Crystal & Symmetry & Case & Method & Remark & Result & expt. \\
\hline
monoclinic Tl$_2$VBr$_2$Cl$_4$ & C2/m, no. 12 & - & r2SCAN+U+rVV10 & - & elastic tensor component C$_{44}$ 7.5 GPa; elastic tensor component C$_{55}$ 15.6 GPa; elastic tensor component C$_{66}$ 9.3 GPa; elastic tensor component C$_{15}$ -0.5 GPa; elastic tensor component C$_{25}$ 0.0 GPa; elastic tensor component C$_{35}$ -0.5 GPa & - \\
tetragonal CaZrV$_2$O$_8$ & I-4m2, no. 119 & substitutional Nb impurity at the Zr site & r2SCAN with HSE06 band edges & - & unpaired-spin count for q = +1 0.00; unpaired-spin count for q = 0 1; unpaired-spin count for q = -1 0.00 & - \\
triclinic LiPa$_9$O$_{20}$ & P-1, no. 2 & - & r²SCAN & - & DOS(E$_F$) (with SOC) 0.67 per eV per atom & - \\
Y5AuSn3 & P63/mcm & - & r²SCAN & - & DOS(E$_F$) (with SOC) 0.62 per eV per atom & - \\
monoclinic CaGe$_4$O$_9$ & C2, no. 5 & - & r²SCAN & without LO-TO splitting & maximum zone-center phonon frequency (no LO-TO splitting) 904 cm-1 & - \\
tetragonal Sr$_2$CuIn$_8$ & P4/mmm, no. 123 & - & r²SCAN & - & magnitude of C$_Q$(Cu) 3.61 MHz; highest NQR transition frequency for Cu 1.80 MHz & - \\
amorphous As39Ge9Se52 & - & - & r2SCAN+rVV10 & a learned potential made the glass; its conductivities tend to be high & minimum thermal conductivity at 300 K (Cahill-Pohl model) 0.28 W/mK; high-temperature minimum thermal conductivity (Cahill model) 0.28 W/mK; P-wave velocity V$_P$ 2.30 km s⁻¹; transverse sound velocity 1.23 km s⁻¹ & - \\
hexagonal MnTa$_3$S$_8$ & P6$_3$mc, no. 186 & - & r²SCAN & - & d$_{NN}$(Ta–S) 2.42 Å; d$_{NN}$(Mn–S) 2.47 Å & - \\
monoclinic C$_9$H$_4$FeN$_2$O$_4$(10-3) & P2$_1$/c, no. 14 & top layer O (out of ON), then H, C (out of FeC$_2$ON), half a plane of C$_4$O$_2$H$_2$, FeCON (out of FeC$_2$ON), C$_2$OH, ON, C$_6$H$_2$, N (out of ON) and C$_2$OH & r2SCAN+rVV10 & - & surface energy per unit area 0.33 J m⁻² & - \\
Ti3Ir3Al2 & P4/mmm & - & PBEsol & - & D$_{calc}$ 10.98 g/cm³; formation energy with respect to competing phases 93 meV atom⁻¹; total density of states (TDOS) at E$_F$ 0.61 per eV per atom & - \\
rhombohedral hafnium(IV) sulfide & R-3m, no. 166 & - & r2SCAN + spin-orbit coupling & - & SOC-induced valence-band spin splitting 0.00 meV; spin-splitting parameter α of the valence band 0.00 eV Å; spin-orbit-induced spin splitting in the conduction band 0.00 meV; spin-splitting strength α in the conduction band 0.00 eV Å & - \\
tetragonal Ta$_2$FeNi$_9$ & P4/mmm, no. 123 & - & r²SCAN & - & bulk modulus K 229 GPa & - \\
triclinic Na$_2$B$_2$O$_4$(OH)$_4$·6H$_2$O & P-1, no. 2 & - & r2SCAN+rVV10 & - & E$_{hull}$ 40 meV atom⁻¹; E$_{coh}$ 4.02 eV atom⁻¹; D$_{calc}$ 1.84 g/cm³ & density 1.7 g/cm³ \\
monoclinic PtTi$_{15}$O$_{32}$ & C2, no. 5 & neutral vacant O site & r²SCAN & - & total magnetic moment change ΔM upon vacancy formation 0.00 Bohr magnetons & - \\
rhombohedral KU$_2$(PO$_4$)$_3$ & R-3c, no. 167 & - & r2SCAN+U & - & Pugh ratio (K/G) 2.73; speed of longitudinal sound waves 5.16 km s⁻¹; S-wave velocity V$_S$ 2.56 km s⁻¹; mean sound speed 2.87 km s⁻¹; Debye temperature 333 K; theoretical minimum κ$_L$ 0.87 W/mK & - \\
monoclinic Fr$_4$Np$_3$Si$_4$O$_{17}$ & C2/m, no. 12 & - & r2SCAN+U & - & V$_{zz}$ at the Si nucleus 2.17 ×10²¹ V/m²; (V$_{xx}$ − V$_{yy}$)/V$_{zz}$ at the Si site 0.36 & - \\